Calculated properties

According to r2SCAN+rVV10, the hexagonal BN(0001)/RuAl(111) interface (remark: an idealized interface; this method failed its lab check) has an inverse interface capacitance with relaxed ions of -5.4 m²/F and an added equivalent oxide thickness with relaxed ions of -1.9 Å.